First-principles data

When Hf2NiSi2 (Immm) is calculated with r2SCAN+rVV10, the unit-cell volume (10 atoms) is 153.0 Å³.

We ran DFT (PBEsol) on wurtzite CdTe (P63mc) and found that its unit-cell volume is 135.5 Å³ and its number of formula units Z is 2.

When Ca2Pb3Sn3 (P-4m2) is calculated with DFT (PBE), the unit-cell volume (8 atoms) is 231.9 Å³.

We ran PET-OMat-S (machine-learned potential) on Pb5SSe4 (I4/m) and found that its unit-cell volume is 588.7 Å³ and its number of formula units Z is 2.

When CaScCu2Ge2 (P-3m1) is calculated with HSE12, the unit-cell volume is 111.1 Å³ and the number of formula units Z is 1.

We ran r2SCAN meta-GGA on YRu2O5 (Pnma) and found that its unit-cell volume (Z = 4) is 349.1 Å³ and its volume per atom is 10.91 Å³.

When X2-Sc2SiO5 is calculated with HSE06 hybrid DFT, the unit-cell volume (Z = 8) is 752.0 Å³.

When MoBr3 (R-3c) is calculated with BLYP (remark: not the ground state; doubtful), the unit-cell volume (hexagonal axes) is 655.9 Å³ and the number of atoms in the cell is 24.

When Ba4Si2SeS7 (P1) is calculated with MACE-MPA-0 (machine-learned potential), the unit-cell volume (14 atoms) is 399.3 Å³.

When Ta3W4C3 (P-3m1) is calculated with r2SCAN meta-GGA, the unit-cell volume (Z = 1) is 133.7 Å³.

We ran DFT (PBE) on CeCo2Be2 (I4/mmm) and found that its unit-cell volume (Z = 2) is 131.6 Å³.

We ran SevenNet-l3i5 (machine-learned potential) on Zn2AlGa3Se4S4 (P222) and found that its unit-cell volume is 322.6 Å³ and its number of atoms in the cell is 14.

When ScWAs3 (C2/m) is calculated with r2SCAN+rVV10, the unit-cell volume (Z = 4) is 379.6 Å³.

When Na4SrCl6 (Cmcm) is calculated with r2SCAN meta-GGA, the unit-cell volume is 1042 Å³ and the number of formula units Z is 4.

When Ho2HfS5 (Pnma) is calculated with r2SCAN meta-GGA, the unit-cell volume is 639.0 Å³ and the number of atoms in the cell is 32.

When AuCd (P4/mmm) is calculated with AM05, the unit-cell volume is 36.64 Å³ and the number of atoms in the cell is 2.

When C7H8AgN5O3 (P-1) is calculated with r2SCAN+rVV10, the unit-cell volume is 445.0 Å³, the number of formula units Z is 2 and the volume per atom is 9.270 Å³.

When HfWS4 (Pc) is calculated with DFT (PBE), the unit-cell volume (Z = 2) is 230.5 Å³.

We ran DFT-LDA on MgZn2O3 (Cm) and found that its unit-cell volume (24 atoms) is 275.0 Å³ and its volume per atom is 11.46 Å³.

When B3Al2Sb5 (Imm2) is calculated with SevenNet-0 (machine-learned potential), the unit-cell volume (Z = 2) is 443.0 Å³.

We ran DFT (PBEsol) on Ir3CuZn4 (I4/mmm) and found that its unit-cell volume is 210.6 Å³ and its number of atoms in the cell is 16.

When Pb3Nb2TiO9 (P-3m1) is calculated with r2SCAN meta-GGA, the unit-cell volume is 194.9 Å³ and the number of atoms in the cell is 15.

We ran r2SCAN+rVV10 on In2Po (P-3m1) and found that its unit-cell volume is 95.07 Å³ and its number of formula units Z is 1.

We ran r2SCAN meta-GGA on NaGdGe38Se8S32 (P-1) and found that its unit-cell volume is 1747 Å³ and its number of formula units Z is 1.